Computed values

CdSSe$_5$Zn$_5$ (P3m1)
functional: PET-MAD-S 1.6 (machine-learned potential)
volume of the unit cell (Z = 1): 278.3 Å³

Ag$_2$IInS$_2$ (Pnma)
functional: r2SCAN+rVV10
volume of the unit cell (24 atoms): 620.6 Å³
volume per atom: 25.86 Å³

Ba$_2$CaO$_9$Ti$_3$ (Cmmm)
functional: DFT-PBEsol
volume of the unit cell: 363.6 Å³
number of atoms in the cell: 30

O$_6$TiW$_2$ (P-6m2)
functional: r2SCAN+rVV10
volume of the unit cell: 104.2 Å³
number of atoms in the cell: 9

CuF$_6$GaIn (P312)
functional: DFT-PBEsol
volume of the unit cell (Z = 1): 124.9 Å³
volume per atom: 13.87 Å³

TiVGe (I4/mmm)
functional: DFT (r2SCAN)
volume of the unit cell (Z = 4): 180.0 Å³

MgSe (R3m)
functional: DFT (r2SCAN)
volume of the unit cell (hexagonal axes): 631.1 Å³
number of formula units Z: 12

TiGe2O6 (C2/c)
functional: DFT (r2SCAN)
volume of the unit cell (36 atoms): 463.0 Å³

Nb3Pt4Ga2 (C2/m)
functional: DFT (r2SCAN)
volume of the unit cell: 281.7 Å³
number of formula units Z: 2

AsCsLi$_2$ (R-3m)
functional: AM05
volume of the unit cell (hexagonal axes): 328.4 Å³
number of atoms in the cell: 12

calcite LuBO3 (R-3c)
functional: r2SCAN+rVV10
volume of the unit cell (hexagonal axes, Z = 6): 334.8 Å³

AlB$_6$N$_7$ (R3)
functional: hybrid DFT (HSE06)
volume of the unit cell (hexagonal axes): 401.8 Å³
number of formula units Z: 3